Formula  Symmetry  Theory  Result
orthorhombic TaNbWMo  Cmmm, #65  r²SCAN  volume of the unit cell 268.2 Å³; number of formula units Z 4
Ag2GeS3  Cmc21  revPBE+D3  volume of the unit cell 514.8 Å³; number of atoms in the cell 24; volume per atom 21.45 Å³
zincblende hafnium carbide  -  LDA  volume of the unit cell (8 atoms) 122.2 Å³
TiCo5Ga2  I4/mmm  r²SCAN  volume of the unit cell (Z = 2) 191.7 Å³; volume per atom 11.98 Å³
cubic Rh₂CuGa  Fm3̄m, #225  r²SCAN  volume of the unit cell 209.1 Å³; number of atoms in the cell 16; volume per atom 13.07 Å³
monoclinic CaCu₃Ga₂Ru₂O₁₂  C2/m, #12  r²SCAN+U  volume of the unit cell (Z = 2) 402.0 Å³; volume per atom 10.05 Å³
Zr2HfTi3O2  Imm2  r²SCAN  volume of the unit cell 247.3 Å³; number of atoms in the cell 16
Mg7ZnSi4  P-43m  SevenNet-0 (machine-learned potential)  volume of the unit cell 250.5 Å³; number of formula units Z 1
monoclinic La₃FeAu  C2/m, #12  PBEsol  volume of the unit cell (20 atoms) 523.3 Å³
InGaAlAs3  P3m1  PBEsol  volume of the unit cell 147.0 Å³; number of atoms in the cell 6
rhombohedral MoRu₃Si₄  R3, #146  HSE06  volume of the unit cell (hexagonal axes) 315.1 Å³; number of atoms in the cell 24
trigonal Cs₂La₂SSe₃  P3m1, #156  optPBE-vdW  volume of the unit cell 286.0 Å³; number of formula units Z 1
monoclinic Fe₉Cr₃O₁₆  C2/m, #12  r²SCAN+U  volume of the unit cell 605.4 Å³; number of formula units Z 2
trigonal Sc₂GeSb₂S₇  P3̄m1, #164  vdW-DF-C09  volume of the unit cell (Z = 1) 263.8 Å³; volume per atom 21.98 Å³
monoclinic BiIr₂O₇  P2₁/c, #14  r²SCAN+rVV10  volume of the unit cell (Z = 8) 960.0 Å³
scheelite-type LuVO4  I41/a  LDA  volume of the unit cell (Z = 4) 259.4 Å³; volume per atom 10.81 Å³